{"compound": "orthorhombic Zr2HfS6", "space_group": "No. 71", "method": "PET-MAD-S 1.6 (machine-learned potential)", "remark": "doubtful: it relaxed to a cell whose proportions differ from the given one's by over 8%", "cell volume V [Å³]": 361.8, "number of atoms in the cell": 18}
{"compound": "tetragonal Zr2N", "space_group": "No. 141", "method": "LDA", "conventional cell volume [Å³]": 188.3, "number of atoms in the cell": 12}
{"compound": "orthorhombic Hf2CaSrO6", "space_group": "No. 25", "method": "MACE-MPA-0 (machine-learned potential)", "volume of the conventional unit cell [Å³]": 141.5, "number of formula units Z": 1}
{"compound": "hexagonal KIBr2", "space_group": "No. 194", "method": "WC", "conventional cell volume [Å³]": 392.0, "number of formula units Z": 2}
{"compound": "tetragonal Al4W3", "space_group": "No. 139", "method": "TM", "unit cell volume [Å³]": 212.1, "number of atoms in the cell": 14}
{"compound": "orthorhombic LaRbSi4", "space_group": "No. 20", "method": "PBEsol", "cell volume V [Å³]": 555.8, "number of atoms in the cell": 24}
{"compound": "hexagonal TiGaN2", "space_group": "No. 194", "method": "r2SCAN", "volume of the conventional unit cell [Å³]": 196.6, "number of atoms in the cell": 16, "volume per atom [Å³]": 12.29}
{"compound": "orthorhombic MgCa2Se3", "space_group": "No. 71", "method": "r2SCAN", "unit cell volume (12 atoms) [Å³]": 291.5}
{"compound": "monoclinic Ta3C", "space_group": "No. 11", "method": "r2SCAN", "cell volume V (80 atoms) [Å³]": 1193}
{"compound": "CoAg2Al3", "space_group": "P3m1", "method": "MACE-MPA-0 (machine-learned potential)", "conventional cell volume (Z = 1) [Å³]": 91.37, "volume per atom [Å³]": 15.23}
{"compound": "orthorhombic Pd2Pt", "space_group": "No. 71", "method": "EAM (force field)", "unit cell volume (6 atoms) [Å³]": 87.80}
{"compound": "BaLaMnH6", "space_group": "F-43m", "method": "r2SCAN", "unit-cell volume [Å³]": 435.6, "number of formula units Z": 4, "volume per atom [Å³]": 12.10}
{"compound": "triclinic Ta6TiZr3Si8", "space_group": "No. 1", "method": "HSE12s", "unit cell volume [Å³]": 290.7, "number of atoms in the cell": 18}
{"compound": "beta-In2Se3", "method": "PBE+D3(BJ)", "volume of the conventional unit cell (hexagonal axes, Z = 3) [Å³]": 373.9, "volume per atom [Å³]": 24.93}
{"compound": "tetragonal Zn11Sr", "space_group": "No. 141", "method": "r2SCAN+rVV10", "unit cell volume (48 atoms) [Å³]": 751.7}
{"compound": "tetragonal MnRb2F5", "space_group": "No. 123", "method": "CHGNet 0.3.0 (machine-learned potential)", "remark": "not the ground state", "cell volume [Å³]": 160.5, "number of atoms in the cell": 8, "volume per atom [Å³]": 20.06}